crystal, space group, system, theory, remark, result
CaHfRh4Si4, "P4/mmm, No. 123", -, DFT (r2SCAN), -, mean atomic volume 16 Å³ per atom
RbBaVS4, P21/m, -, r²SCAN+rVV10, -, ΔHf -1.6 eV per atom
carbon (C), "Fd-3m, No. 227", substitutional bismuth (Bi_C), r²SCAN with HSE06 band edges, -, number of unpaired spins in charge state +1 0.00; number of unpaired spins in charge state 0 1; number of unpaired spins in charge state -1 0.00
BaScO2F, "P4/mmm, No. 123", -, DFT (r2SCAN), -, E_above_hull 75 meV atom⁻¹; cohesion energy 6.24 eV per atom; ρ 5.37 g/cm³
KInO2, "P63/mmc, No. 194", +1% biaxial strain in the (11-20) plane, r²SCAN+D4, -, lowest optical-branch frequency at the BZ center (negative for an imaginary mode) 52.49 cm^-1; one-third of the trace of the high-frequency dielectric tensor 3.599; polarization-averaged long-wavelength refractive index 1.897
triclinic rubidium niobate, -, electrons in the conduction band, HSE06 with spin–orbit coupling, "The electrons are so heavy that they may hop rather than move in bands, which the calculation assumes", 900 K Seebeck coefficient when doped to 1e+18 carriers per cubic centimeter -780 μV/K; 900 K Seebeck coefficient when doped to 1e+19 carriers per cubic centimeter -581 μV/K; 900 K Seebeck coefficient when doped to 1e+20 carriers per cubic centimeter -383 μV/K; 900 K Seebeck coefficient when doped to 1e+21 carriers per cubic centimeter -186 μV/K
rock-salt ScS, Fm-3m, "Ga substituting for Sc, 1 in 16", DFT (r2SCAN), -, unit-cell parameter a 5.230 Å; average distance from the dopant site to its 6 nearest neighbors 2.633 Å; relative change in volume per atom 1.174 %
VRhPd2, "Pmmn, No. 59", -, r²SCAN with spin–orbit coupling, -, magnetic anisotropy energy density 0.13 MJ/m³; E_MCA 0.045 meV per magnetic atom